Calculated properties

rhombohedral YGaS₂ in No. 160 by HSE06 → calculated minimum vertical gap between the valence and conduction bands 2.83 eV